DFT results

## Mn2CoGa3 (space group P4/mmm)
r2SCAN with spin-orbit coupling in second variation results
r2SCAN orbital moment on the atom with the largest magnetic moment: 0.006 μB